triclinic FeVO4 [P-1] | r2SCAN+U | unit cell volume 468.0 Å³ | number of atoms in the cell 36
TiSiO4 [Cmmm] | DFT-PBEsol | volume of the unit cell (12 atoms) 108.7 Å³
TiPt₂Cu [I4/mmm] | DFT-PBEsol | conventional cell volume 112.0 Å³ | number of formula units Z 2 | volume per atom 14.00 Å³
Ba2CaPt4Ga3 [P-4m2] | DFT-r2SCAN | unit cell volume (10 atoms) 223.4 Å³